DFT results

compound & space group & system & method & remark & result \\
\hline
tetragonal BiAu₇Sr₂ & P4̄m2 & - & HSE & - & calculated band gap including spin-orbit coupling 0.00 eV \\
CuIn₀.₁₂₅Ga₀.₈₇₅Se₂ & I4̄2d & random-alloy phase & HSE & - & calculated band gap including spin-orbit coupling 1.23 eV; calculated Eg bowing factor 0.16 eV \\
tetragonal LaPbO & P4/nmm & - & r²SCAN & - & calculated band gap including spin-orbit coupling 0.00 eV \\
BiMn7O12 & Cm & - & r²SCAN & - & calculated band gap including spin-orbit coupling 0.00 eV \\
monoclinic In₂Au₂Pd₃ & C2/m & - & r²SCAN & - & calculated band gap including spin-orbit coupling 0.00 eV \\
monoclinic SnInPd₂Sr & P2₁/m & - & r²SCAN & - & calculated band gap including spin-orbit coupling 0.00 eV \\
tetragonal In₇AuBa₂ & P4mm & - & r²SCAN & - & calculated band gap including spin-orbit coupling 0.00 eV \\
hexagonal Hf₅Mg & P6̄2m & - & r²SCAN & - & calculated band gap including spin-orbit coupling 0.00 eV \\
orthorhombic Li₂CsSb & Pmmn & temperature: 300, carriers: electrons, doping: 19 & r2SCAN's bands with HSE06's correction to the gap (with spin-orbit coupling) & - & calculated band gap including spin-orbit coupling 1.40 eV \\
tetragonal CuHoSb₂ & P4/nmm & - & r²SCAN & 4f levels left out & calculated band gap including spin-orbit coupling 0.00 eV \\
orthorhombic Al₂PdYb & Cmcm & - & r²SCAN & - & calculated band gap including spin-orbit coupling 0.00 eV \\
hexagonal Cm(CO₃)F & P6̄2m & - & r²SCAN & - & calculated band gap including spin-orbit coupling 3.62 eV \\
CsCr3Te5 & C2/m & - & r2SCAN+rVV10 & - & calculated band gap including spin-orbit coupling 0.00 eV \\
hexagonal PuI₂ & P6₃mc & - & r2SCAN+rVV10 & - & calculated band gap including spin-orbit coupling 0.00 eV \\
orthorhombic Ga₁₂SbAs₂P₉ & I222 & - & HSE & - & calculated band gap including spin-orbit coupling 1.86 eV \\
monoclinic Pt₃Pd₂Sb₂ & C2/m & - & r²SCAN & - & calculated band gap including spin-orbit coupling 0.00 eV \\